Task: estimate the PET-MAD-S 1.6 (machine-learned potential) result for trigonal SnGe2SeTe2 (space group P3m1).
Answer: cell volume V (Z = 1) 169.7 Å³

Task: estimate the DFT-PBEsol result for tetragonal InSbO4 (space group I41/amd).
Answer: unit cell volume 325.6 Å³, number of atoms in the cell 24 and volume per atom 13.57 Å³

Task: estimate the DFT-r2SCAN result for cubic magnesium palladium antimonide (MgPd2Sb) (space group Fm-3m).
Answer: unit cell volume (Z = 4) 273.4 Å³ and volume per atom 17.09 Å³

Q: What does DFT-r2SCAN give for tetragonal intermetallic Cu4Au5Al (space group P4/m)?
A: The unit cell volume (10 atoms) is 147.6 Å³ and the volume per atom is 14.76 Å³.

Task: estimate the r²SCAN+rVV10+SOC result for Au2AsPSe8 (space group P1).
Answer: unit cell volume (Z = 1) 346.5 Å³

Q: What does DFT-r2SCAN give for tetragonal manganese palladium germanide (Mn3Pd4Ge) (space group I4/mmm)?
A: The unit cell volume (16 atoms) is 236.6 Å³.

Task: estimate the r²SCAN+rVV10 result for CsCuZnSe2 (space group Cccm).
Answer: volume of the unit cell (20 atoms) 490.0 Å³

Q: What does DFT-PBEsol give for orthorhombic intermetallic Ni5AuAg2 (space group Fmm2)?
A: The unit cell volume (Z = 4) is 409.6 Å³.

Task: estimate the DFT-HSE06 result for orthorhombic La2Cd6SiGe (space group Amm2).
Answer: conventional cell volume 475.7 Å³ and number of formula units Z 2

Task: estimate the DFT-HSE06 result for monoclinic strontium beryllium fluoride (SrBe2F6) (space group P2).
Answer: volume of the unit cell 115.5 Å³ and number of formula units Z 1

Q: What does DFT-r2SCAN give for tetragonal sodium lithium arsenide (Na2Li7As3) (space group P4/mmm)?
A: The volume of the unit cell (48 atoms) is 752.2 Å³.

Q: What does PET-OMat-S (machine-learned potential) give for Ir4P4TeS3 (space group R3)?
A: The unit-cell volume (hexagonal axes, 36 atoms) is 587.0 Å³.

Task: estimate the r²SCAN+D3(BJ)-ATM result for orthorhombic intermetallic La3Au2 (space group Fmmm).
Answer: unit cell volume (Z = 4) 559.3 Å³

Task: estimate the SevenNet-0 (machine-learned potential) result for Ac2Cd2AsPO2 (space group Imma).
Answer: cell volume V 701.6 Å³ and number of atoms in the cell 32

Task: estimate the DFT-r2SCAN result for tetragonal NbSBr (space group I-4m2).
Answer: volume of the unit cell (Z = 8) 551.5 Å³

Q: What does r²SCAN+rVV10 give for ZnAl2GeSe6 (space group P2)?
A: The unit cell volume is 1960 Å³ and the number of atoms in the cell is 80.

Task: estimate the DFT-r2SCAN result for wurtzite BeO (space group P63mc).
Answer: cell volume (Z = 2) 27.96 Å³

Task: estimate the PET-OMAD-S (machine-learned potential) result for hexagonal Pd2Si.
Answer: cell volume V (Z = 3) 124.9 Å³

Task: estimate the DFT-r2SCAN result for tetragonal intermetallic RhAg8 (space group I4/mmm).
Answer: cell volume V 302.8 Å³, number of atoms in the cell 18 and volume per atom 16.82 Å³

Q: What does PET-MAD-S 1.6 (machine-learned potential) give for orthorhombic tantalum vanadium carbide (Ta2VC3) (space group Immm)?
A: The cell volume V (Z = 2) is 125.1 Å³ and the volume per atom is 10.43 Å³.

Task: estimate the DFT-r2SCAN result for Mn3Ni7Ge2 (space group I4/mmm).
Answer: volume of the conventional unit cell 283.0 Å³, number of formula units Z 2 and volume per atom 11.79 Å³

Task: estimate the DFT-PBEsol result for rhombohedral Li2Pb2PSb (space group R3m).
Answer: conventional cell volume (hexagonal axes) 477.2 Å³ and number of formula units Z 3

Task: estimate the DFT-r2SCAN result for cubic intermetallic MgPb3 (space group Pm-3m).
Answer: volume of the unit cell (Z = 1) 115.4 Å³

Q: What does r²SCAN+rVV10 give for orthorhombic ordered SrHfTe2.5Se0.5 (space group Pmc21)?
A: The conventional cell volume is 614.4 Å³ and the number of atoms in the cell is 20.

Task: estimate the DFT-r2SCAN result for monoclinic intermetallic Y3Ag2Al (space group C2/m).
Answer: cell volume 286.4 Å³ and number of formula units Z 2

Task: estimate the DFT-r2SCAN result for YNiAsO (space group P4/nmm).
Answer: conventional cell volume 123.8 Å³ and number of formula units Z 2

Task: estimate the DFT-r2SCAN result for tetragonal intermetallic TiV2Ni (space group P4mm).
Answer: cell volume V 53.68 Å³, number of formula units Z 1 and volume per atom 13.42 Å³

Task: estimate the PET-OMAD-S (machine-learned potential) result for monoclinic barium strontium palladium antimonide (BaSrPd4Sb4) (space group C2/m).
Answer: unit cell volume 473.5 Å³, number of formula units Z 2 and volume per atom 23.67 Å³

Q: What does r²SCANh give for monoclinic Cu16Si8PoSe16S7 (space group Pm)?
A: The cell volume (48 atoms) is 958.1 Å³.

Q: What does DFT-r2SCAN give for triclinic indium niobium oxide (InNb3O6) (space group P1)?
A: The unit cell volume (30 atoms) is 413.7 Å³ and the volume per atom is 13.79 Å³.

Q: What does OFR2 give for Fe5GaAl2 (space group I4/mmm)?
A: The cell volume is 181.9 Å³ and the number of formula units Z is 2.

Q: What does DFT-r2SCAN give for monoclinic In2Al4As3PSb2 (space group C2)?
A: The volume of the conventional unit cell is 628.3 Å³ and the number of atoms in the cell is 24.